r2SCAN gives the 151Eu Mössbauer spectrum of EuZr(BO3)2 (R-3) a chemical isomer shift of europium with respect to EuF3 of -14.0 mm/s, a Eu quadrupole coupling constant of -5.18 mm/s, an electric field gradient (EFG) Vzz at europium nuclei of -4.12 ×10²¹ V/m² and an asymmetry parameter η of the Eu EFG tensor of 0.00. r2SCAN gives the 151Eu Mössbauer spectrum of EuRu(PO4)2 (C2/m) a chemical isomer shift of europium with respect to EuF3 of -7.2 mm/s.